{"formula": "FeTiF6", "sg": "P-1, #2", "xc": "r2SCAN+U", "high-frequency edge of the phonon DOS [cm⁻¹]": 711, "zone-center wavenumber νLO of the highest longitudinal mode [cm⁻¹]": 711, "average phonon frequency ⟨ω⟩ [cm⁻¹]": 288, "Debye temperature from the mean phonon frequency [K]": 552, "width of the widest forbidden frequency range between phonon bands [cm⁻¹]": 60, "ZPE [meV per atom]": 53.5}
{"formula": "CH3NH3AsO2·H2O", "sg": "P2_1, #4", "case": "(101) surface plane, outermost layer 2 H, subsurface O, from the bulk band edges", "xc": "HSE06 hybrid DFT", "surface electron affinity [eV]": 0.23}